Formula; Symmetry; Method; Result
Ge3O8Zn2; P4_332, No. 212; r²SCAN; "maximum phonon wavenumber 778 cm-1; maximum longitudinal phonon frequency at the Gamma point 778 cm-1; ⟨ωph⟩ 409 cm-1; Debye characteristic temperature from the first moment of the phonon spectrum 784 K; width of the largest phonon bandgap 24 cm-1; zero-point vibrational energy (ZPVE) 76.0 meV per atom"
GdMg; P4/mmm; r²SCAN; "interband part of Im ε(ω) at a photon energy of 0.5 eV 46; interband part of Im ε(ω) at a photon energy of 0.75 eV 30; interband part of Im ε(ω) at a photon energy of 1 eV 21; interband part of Im ε(ω) at a photon energy of 1.25 eV 17; interband part of Im ε(ω) at a photon energy of 1.5 eV 18; interband part of Im ε(ω) at a photon energy of 2 eV 13"